DFT results

[r²SCAN+U+rVV10] Co₃MnO₈ (R3̄m), at 300 kelvin: 100 × F_cubic/F_harmonic at classical thermal displacements = 12, four-phonon percentage of the total scattering rate of heat-carrying phonons = 4, coherences' conductivity κ_C as a percentage of total lattice thermal conductivity = 1
[DFT-r2SCAN] TmPS (Pnma), at 600 kelvin: 100 × F_cubic/F_harmonic at classical thermal displacements = 23, four-phonon percentage of the total scattering rate of heat-carrying phonons = 10, coherences' conductivity κ_C as a percentage of total lattice thermal conductivity = 7
[r²SCAN+U] MgCoFe₄O₈ (R3m), at 600 kelvin: 100 × F_cubic/F_harmonic at classical thermal displacements = 23, four-phonon percentage of the total scattering rate of heat-carrying phonons = 8, coherences' conductivity κ_C as a percentage of total lattice thermal conductivity = 8
[r²SCAN+rVV10] Sc₂S₃ (P3̄m1), at 300 kelvin: 100 × F_cubic/F_harmonic at classical thermal displacements = 18, four-phonon percentage of the total scattering rate of heat-carrying phonons = 5, coherences' conductivity κ_C as a percentage of total lattice thermal conductivity = 1
[DFT-r2SCAN] Ti5Al2C3 (R-3m), at 300 K: 100 × F_cubic/F_harmonic at classical thermal displacements = 12, four-phonon percentage of the total scattering rate of heat-carrying phonons = 12, coherences' conductivity κ_C as a percentage of total lattice thermal conductivity = 1
[DFT-r2SCAN] Sc₃BO₆ (Cmc2₁), at 300 kelvin: 100 × F_cubic/F_harmonic at classical thermal displacements = 12, four-phonon percentage of the total scattering rate of heat-carrying phonons = 6, coherences' conductivity κ_C as a percentage of total lattice thermal conductivity = 11
[DFT-r2SCAN] TbTaO4 (P2/c), at 600 K: 100 × F_cubic/F_harmonic at classical thermal displacements = 20, four-phonon percentage of the total scattering rate of heat-carrying phonons = 9, coherences' conductivity κ_C as a percentage of total lattice thermal conductivity = 13
[DFT-r2SCAN] Y₄N₂Te₂S (C2/m), at 300 kelvin: 100 × F_cubic/F_harmonic at classical thermal displacements = 15, four-phonon percentage of the total scattering rate of heat-carrying phonons = 5, coherences' conductivity κ_C as a percentage of total lattice thermal conductivity = 3
[DFT-r2SCAN] La₃BeAlS₇ (P6₃), at 300 kelvin: 100 × F_cubic/F_harmonic at classical thermal displacements = 18, four-phonon percentage of the total scattering rate of heat-carrying phonons = 5, coherences' conductivity κ_C as a percentage of total lattice thermal conductivity = 13
[r²SCAN+rVV10] YBr₃ (R3̄), at 300 kelvin: 100 × F_cubic/F_harmonic at classical thermal displacements = 22, four-phonon percentage of the total scattering rate of heat-carrying phonons = 25, coherences' conductivity κ_C as a percentage of total lattice thermal conductivity = 10
[DFT-r2SCAN] CaMgGe₂O₆ (C2/c), at 600 kelvin: 100 × F_cubic/F_harmonic at classical thermal displacements = 21, four-phonon percentage of the total scattering rate of heat-carrying phonons = 18, coherences' conductivity κ_C as a percentage of total lattice thermal conductivity = 33
[DFT-r2SCAN] Gd₂SiO₄Te (Pbcm), at 600 kelvin: 100 × F_cubic/F_harmonic at classical thermal displacements = 21, four-phonon percentage of the total scattering rate of heat-carrying phonons = 15, coherences' conductivity κ_C as a percentage of total lattice thermal conductivity = 23